Compound  Space group  Method  Result
metaarsenous acid  P2<sub>1</sub>/c  r²SCAN+D4  density 3.66 g/cm³; energy above competing phases 32 meV/atom
Os2CuBe7Si2  R3m  r²SCAN  volume 9.4 Å³ per atom